Computed values

1. tetragonal Pb2TiSnO6 (space group P4/mmm, no. 123): PBEsol+U unit cell volume (Z = 1) 128.2 Å³
2. hexagonal BaNiS3 (space group P6_3/mmc, no. 194): PET-OMat-S (machine-learned potential) volume of the unit cell (Z = 2) 219.5 Å³